DFT results

When ZrTi2Ag (P4/mmm) is calculated with DFT-LDA, the volume of the conventional unit cell is 69.51 Å³, the number of formula units Z is 1 and the volume per atom is 17.38 Å³.
When Na3LaI6 (C2) is calculated with r2SCAN+rVV10, the unit-cell volume (Z = 2) is 778.8 Å³.
We ran HSE06 hybrid DFT on Na2PtF6 (Fm-3m, cubic) and found that its unit cell volume is 506.1 Å³, its number of formula units Z is 4 and its volume per atom is 14.06 Å³.
When KIBr2Cl2 (I4cm) is calculated with r2SCAN+rVV10, the unit cell volume is 794.9 Å³, the number of atoms in the cell is 24 and the volume per atom is 33.12 Å³.
We ran r2SCAN meta-GGA on BaGaSiH (P3m1) and found that its unit cell volume is 83.04 Å³ and its number of atoms in the cell is 4.
We ran rVV10 on Sn2S2SeTe (P3m1) and found that its volume of the conventional unit cell is 160.5 Å³ and its number of formula units Z is 1.
When stannite-type Ag2ZnGeS4 is calculated with r2SCAN+rVV10, the cell volume V is 337.8 Å³, the number of atoms in the cell is 16 and the volume per atom is 21.11 Å³.
We ran GGA-PBEsol on SrCaMgSe3 (C2/c, monoclinic) and found that its unit cell volume (Z = 4) is 603.6 Å³.
When CdHgSSe (P3m1, trigonal) is calculated with Stillinger-Weber (force field), the volume of the conventional unit cell is 105.5 Å³ and the number of formula units Z is 1.
When TiNiPd2 (P4/mmm, tetragonal) is calculated with r2SCAN+rVV10, the unit cell volume (4 atoms) is 54.15 Å³.
When Ru2PSb (Pmn21, orthorhombic) is calculated with PET-OMAD-S (machine-learned potential), the unit cell volume is 122.1 Å³, the number of formula units Z is 2 and the volume per atom is 15.27 Å³.
We ran r2SCAN0 on NaH3Se2O6 (P21/c) and found that its unit cell volume is 284.9 Å³ and its number of atoms in the cell is 24.